Calculated properties

r2SCAN+U gives B2CeFO4 (Pbca) a distance to the convex hull of 17 meV atom⁻¹ and a density ρ of 4.32 g/cm^3. r2SCAN+rVV10 gives LiPd2S3 (R-3m) a distance to the convex hull of 122 meV atom⁻¹, an atomization energy per atom of 3.87 eV per atom and a density ρ of 4.68 g/cm^3. As measured, I2O5 (P21/c) has a density of 5.08 g/cm³ and a formation enthalpy of -158.1 kJ/mol, or -0.2341 eV/atom (298 K). r2SCAN+rVV10 predicts that iodic anhydride (P2_1/c) has a distance to the convex hull of 0.0 meV atom⁻¹, an atomization energy per atom of 2.74 eV per atom, a density ρ of 5.29 g/cm^3 and an E_form (SOC) of -0.270 eV per atom. Experiment gives I6PbTl4 (Pbam) a density of 6.7 g/cm³ (measured density). r2SCAN+rVV10 predicts that I6PbTl4 (Pbam) has a distance to the convex hull of 0.0 meV atom⁻¹, an atomization energy per atom of 2.67 eV per atom, a density ρ of 6.94 g/cm^3 and an E_form (SOC) of -0.651 eV per atom. r2SCAN predicts that CuMgO7P2 (P2_1/c) has a distance to the convex hull of 0.0 meV atom⁻¹, an atomization energy per atom of 5.24 eV per atom and a density ρ of 3.67 g/cm^3. r2SCAN+U+rVV10 predicts that TlMnGe2Cl8 (P-1) has a distance to the convex hull of 132 meV atom⁻¹, a density ρ of 3.52 g/cm^3 and an E_form (SOC) of -1.024 eV per atom. r2SCAN predicts that CaCuSSe2Tm (Cmcm) (remark: 4f levels left out) has a distance to the convex hull of 0.0 meV atom⁻¹ and a density ρ of 5.94 g/cm^3. r2SCAN+rVV10 gives Cs3TiTe3 (C2/m) a distance to the convex hull of 0.0 meV atom⁻¹, an atomization energy per atom of 3.30 eV per atom, a density ρ of 4.41 g/cm^3 and an E_form (SOC) of -1.182 eV per atom.